DFT results

Calculations on the (101) AsF7Pb surface [P-1] (top layer F, then Pb and F) with r2SCAN+rVV10 yield a surface energy of 0.37 J/m².
With DFT-r2SCAN, we obtain for Y2Ir2Sn intermetallic [Immm] a mean interband ε2 from 800 to 2500 nm of 25.
With r2SCAN+U, we obtain for CuSO4 [P-1] a formation energy of -1.30 eV per atom. When CuSO4 (orthorhombic, Pnma) is measured, the formation enthalpy is -771.4 kJ/mol.
With r2SCAN shifted to the HSE06 gap, we obtain for Rb3TlO3 [C2/m] a refractive index at long wavelengths of 1.84, an electronic permittivity of 3.39, a refractive index at 589 nm of 1.94, a birefringence at long wavelengths of 0.125, a birefringence at 589 nm of 0.165 and a Abbe number of 8.2.
With DFT-PBEsol, we obtain for the (11-20) surface of Ti4Co3Pd [R-3m] (10.6 Å film) a density of states within about 0.2 eV of the Fermi level of 1.063 states/eV per atom, a spin polarisation near the Fermi level of 3.92 % and a largest spin moment on one atom of 0.355 μB.
With DFT-r2SCAN, we obtain for the (110) lanthanum(III) molybdate surface [C2/c] (top layer O, then a half layer of O, MoO, a half layer of O and O, from the bulk band edges) a surface ionization energy of 8.45 eV.
With DFT-r2SCAN, we obtain for F(O)–V(Si) in zircon-type hafnium silicate (remark: the host may rearrange around F_O–v_Si(+2); a lower state of F_O–v_Si(+2) may be missing; F_O–v_Si can rearrange into a lower defect; v_Si(+1) can rearrange into a lower defect; the host may rearrange around v_Si(+1); v_Si can rearrange into a lower defect) a binding energy (positive if they attract) (F_O(+1) + v_Si(+1) → F_O–v_Si(+2)) of 3.36 eV.
With DFT-r2SCAN, we obtain for TaMn12 intermetallic [Fmm2] a nearest neighbours (Mn–Mn) of 2.39 Å and a nearest neighbours (Ta–Mn) of 2.98 Å.